{"formula": "NpTl2CsCl6", "sg": "No. 14", "xc": "r2SCAN+U", "occupation n_5f per Np atom": 4.2, "band center ε_5f − E_VBM of occupied Np states [eV]": -0.25, "occupation n_3p per Cl atom": 5.5, "band center ε_3p − E_VBM of occupied Cl states [eV]": -3.09}
{"formula": "CuAg2F6", "sg": "No. 14", "xc": "r2SCAN+U", "occupation n_4d per Ag atom": 9.3, "band center ε_4d − E_VBM of occupied Ag states [eV]": -2.33, "occupation n_3d per Cu atom": 9.1, "band center ε_3d − E_VBM of occupied Cu states [eV]": -3.10, "occupation n_2p per F atom": 5.7, "band center ε_2p − E_VBM of occupied F states [eV]": -3.38}